amorphous Zr80Hf20 oxide
functional: r2SCAN+rVV10
remark: a learned potential made the glass
mean Born charge (Hf): 5.13 e
mean Born charge (O): -2.59 e
mean Born charge (Zr): 5.19 e

B3P2N [P3m1]
functional: DFT (PBEsol)
energy of formation: -0.35 eV per atom

CrSr<sub>2</sub>Cl<sub>6</sub> [P2<sub>1</sub>/c]
functional: r2SCAN+U+rVV10 shifted to the HSE06 gap
onset of direct absorption at 1 per μm: 3.40 eV
calculated onset above band gap: 0.06 eV
onset of direct absorption at 10 per μm: 6.01 eV
direct absorption at 589 nm: 0.00 per μm
efficiency of an ideal solar cell 0.5 μm thick by direct absorption: 0.6 %

GaSb(100) [F-43m]/BaTiO<sub>3</sub>(100) [Amm2]
functional: r2SCAN+rVV10
work of separation: 0.79 J/m²
shortest distance across: 1.98 Å
interface dipole: 0.59 eV

Ac<sub>2</sub>SiCl<sub>2</sub> [P-3m1]
functional: r2SCAN+rVV10
distance to the next valence band: 0.00 eV

TbGeBi (010) surface [Cmcm]
functional: r2SCAN+rVV10
work function: 3.92 eV

quartz-type GeO<sub>2</sub>
functional: HSE06 hybrid DFT
calculated least direct gap: 5.58 eV
density: 4.11 g/cm³
lab value: band gap 6.6 eV (hexagonal, quartz type), density 4.25 g/cm³ (hexagonal, 298 K)

V<sub>4</sub>CaO<sub>8</sub> [C2/m]
functional: r2SCAN+U shifted to the HSE06 gap
refractive index at long wavelengths: 2.30
electronic permittivity: 5.29
refractive index at 589 nm: 2.45
birefringence at long wavelengths: 0.641
birefringence at 589 nm: 1.336
onset of direct absorption at 1 per μm: 1.80 eV

HgCuH<sub>2</sub>F<sub>6</sub> [P2<sub>1</sub>/c]
functional: HSE06 hybrid DFT
calculated band gap: 4.18 eV

YbNa<sub>3</sub>F<sub>7</sub> [Cm]
functional: r2SCAN meta-GGA
energy of formation: -3.11 eV per atom

NbYMg<sub>2</sub>O<sub>6</sub> [R3]
functional: r2SCAN50
calculated band gap: 8.86 eV

Pu<sub>3</sub>PaTl<sub>3</sub>S<sub>8</sub> [R-3m]
functional: r2SCAN+rVV10 shifted to the HSE06 gap
refractive index at long wavelengths: 2.56
electronic permittivity: 6.54
refractive index at 589 nm: 2.56
birefringence at long wavelengths: 0.310
birefringence at 589 nm: 0.295
onset of direct absorption at 1 per μm: 1.83 eV

Al<sub>10</sub>Mn<sub>3</sub> [P6<sub>3</sub>/mmc]
functional: r2SCAN meta-GGA
zero point swelling: 0.80 % of volume
volume at 300 K: 15.03 Å³/atom
density at 300 K: 3.69 g/cm³
static bulk modulus: 101 GPa
bulk modulus at 0 K: 98 GPa
bulk modulus at 300 K: 95 GPa
lab value: density 3.708 g/cm³ (X-ray)

Co<sub>2</sub>SrO<sub>3</sub> [Cmmm]
functional: HSE06 hybrid DFT
remark: doubtful: the cell isn't fully relaxed
volume: 13.2 Å³ per atom

CdMgSi<sub>2</sub>SbAs<sub>3</sub> [P1]
functional: DFT (PBEsol)
energy of formation: -0.13 eV per atom

Nb<sub>2</sub>O<sub>13</sub>Se<sub>4</sub> [Pc], point defect V<sub>Nb</sub> (q = 0), site 2a at 0.35 0.49 0.89, Nb-rich
functional: r2SCAN meta-GGA
defect formation energy: 13.57 eV

YSnO2N [P63cm]
functional: r2SCAN meta-GGA
field gradient Vzz (Sn): 3.41 ×10²¹ V/m²
field gradient's asymmetry (Sn): 0.15

Rb2PrErTe4 [P2/m]
functional: r2SCAN+rVV10
distance to the next valence band: 0.00 eV

Be<sub>2</sub>Ge<sub>2</sub>As<sub>3</sub>P (100) surface [C2]
functional: r2SCAN meta-GGA
surface energy: 1.06 J/m²

Pt<sub>2</sub>WMoNbSi<sub>6</sub> [P1], P1 order with 100% unlike pairs
functional: HSEsol
remark: doubtful: the average over energy may be far from the value at the Fermi level itself, and can even change the other way
density of states within about 0.4 eV of the Fermi level: 0.354 states/eV per atom

SnYTlBr<sub>6</sub> [P-31c]
functional: r2SCAN+rVV10
electron density of states mass: 4.1 m_e
effective density of conduction states at 300 K: 2.1e+20 per cm³
distance to the next conduction band: 0.00 eV
hole mass: 1.1 m_e
hole density of states mass: 1.0 m_e
effective density of valence states at 300 K: 2.6e+19 per cm³

LiZrRuAs [F-43m]
functional: SevenNet-0+D3(BJ) (machine-learned potential)
remark: without LO-TO splitting
top optical phonon: 343 cm⁻¹

PtPdMnO<sub>6</sub> [P-31c]
functional: PBEsol+DMFT
calculated band gap: 1.44 eV

BiGd<sub>3</sub>O<sub>3</sub> [C2/m], Bi(4f7/2) photoemission peak
functional: HSE06 hybrid DFT
binding energy from the valence band top: 155.29 eV